Calculated properties

Compound, Symmetry, Theory, Remark, Result
LiScSb, P4/nmm, r2SCAN+rVV10, -, cell volume 124.4 Å³; number of formula units Z 2; volume per atom 20.73 Å³
tetragonal Ti₄CN₃, P4/mmm, GGA-PBEsol, -, unit cell volume 75.47 Å³; number of atoms in the cell 8
tetragonal CaIrN, P4₂/mmc, PET-OMAD-S (machine-learned potential), doubtful: it relaxed to a cell whose proportions differ from the given one's by over 8%, unit cell volume (6 atoms) 90.59 Å³
cubic ScIr₃H, Pm3̄m, r²SCAN, -, cell volume V (Z = 1) 62.60 Å³
rock-salt RbCl, Fm-3m, GGA-PBEsol, -, volume of the conventional unit cell (Z = 4) 279.8 Å³; volume per atom 34.98 Å³
tetragonal RbCa₂BrCl₄, I4/mcm, r2SCAN+rVV10, -, unit cell volume (Z = 4) 854.7 Å³
KBr3, R-3m, LDA, -, "cell volume (hexagonal axes, Z = 3) 509.1 Å³"
monoclinic Sn₃Se₃S, P2₁/m, r²SCAN, -, cell volume V 426.9 Å³; number of atoms in the cell 14
cubic K₂TaI₆, Fm3̄m, r²SCAN, -, unit cell volume (Z = 4) 1487 Å³
ZrW, P321, r²SCAN, -, unit cell volume (Z = 39) 1538 Å³
orthorhombic C₂H₆IAs, Pbca, r2SCAN+D3(BJ)-ATM, -, cell volume V 1126 Å³; number of formula units Z 8
orthorhombic SrPd₂AsP, Fmm2, GGA-PBEsol, -, unit cell volume 365.5 Å³; number of atoms in the cell 20
monoclinic WVGeSi₃, Cm, PET-OMAD-S (machine-learned potential), -, cell volume (Z = 2) 160.4 Å³
rhombohedral Na₂AgFe₃O₆, R3̄m, r2SCAN+U, -, cell volume (hexagonal axes) 404.6 Å³; number of formula units Z 3
trigonal NbTi₂SSe₅, P3m1, rev-vdW-DF2, -, volume of the unit cell 189.2 Å³; number of formula units Z 1; volume per atom 21.02 Å³
Sn2SeO5, P-421c, HSE, -, conventional cell volume 1206 Å³; number of formula units Z 8
tetragonal In₃AsP₂, P4mm, r²SCAN, -, conventional cell volume (Z = 1) 133.2 Å³
double perovskite LiSr2ReO6, Fm-3m, r2SCAN+SOC, -, cell volume V (40 atoms) 483.2 Å³
cubic Co₃PdMn₄, Im3̄m, PET-OMat-S (machine-learned potential), -, unit cell volume 200.8 Å³; number of formula units Z 2
orthorhombic MgHg₂Se₂S, Cmc2₁, r2SCAN+rVV10, -, volume of the conventional unit cell (Z = 4) 640.8 Å³; volume per atom 26.70 Å³
monoclinic KNaSO₄, Cc, r²SCAN, -, unit cell volume (28 atoms) 403.2 Å³; volume per atom 14.40 Å³
Pd2CuSb, P3m1, LDA, -, conventional cell volume 64.01 Å³; number of atoms in the cell 4
zinc-blende ZnTe, -, SevenNet-0 (machine-learned potential), -, volume of the unit cell (8 atoms) 236.5 Å³
monoclinic ordered Ge₀.₂₅Si₀.₇₅O₂, P2/m, PW91, -, cell volume V 101.3 Å³; number of atoms in the cell 12